Simulation summary

Compound  Symmetry  Method  Remark  Magnetic moment [μB/formula unit]
ScFeCo2  R-3m  r2SCAN meta-GGA  -  4.87
PtGdPO  No. 129  HSE06 hybrid DFT  another spin order may be lower  6.99
Cu2HgSiTeS3  Cm  r2SCAN+rVV10  -  0.00
beta-MnSe  -  DFT-LDA  not the ground state  4.31
ZrY2N  No. 71  r2SCAN+rVV10  -  0.00
Fe6Si2N  No. 139  r2SCAN meta-GGA  -  0.00
K2CdN12  No. 82  r2SCAN meta-GGA  -  0.00
GaRbF3  No. 129  r2SCAN meta-GGA  -  0.00
GaMnCoO4  No. 91  r2SCAN+U  -  0.00
MoLuF5  No. 83  r2SCAN+U  -  0.00
TlCe2Se6  Immm  r2SCAN+rVV10  -  1.00
Co12TiTa3  No. 71  r2SCAN meta-GGA  doubtful; another spin order may be lower  12.89
NbScCa2O6  No. 146  r2SCAN meta-GGA  -  0.00
Sc2SiS  No. 63  r2SCAN meta-GGA  -  0.00
Mn6Bi2P  P-62m  DFT (PBEsol)  doubtful: it relaxed to a cell whose proportions differ from the given one's by over 8%; another spin order may be lower  15.57
beta-NiMn  -  r2SCAN meta-GGA  -  4.8